First-principles data

Calculations on hafnium triselenide (HfSe₃) (P2₁/m) with HSE06+D3 yield a conventional cell volume (Z = 2) of 178.1 Å³. Calculations on CsYTe3O8 (R-3) with r2SCAN0 yield a conventional cell volume (hexagonal axes) of 1329 Å³ and a number of atoms in the cell of 78. Calculations on NbAl2 (P6/mmm) with HSE06 yield a conventional cell volume (Z = 1) of 48.32 Å³ and a volume per atom of 16.11 Å³. Calculations on NiMg₅ (P4/mmm) with r2SCAN yield a cell volume V of 116.2 Å³, a number of atoms in the cell of 6 and a volume per atom of 19.37 Å³.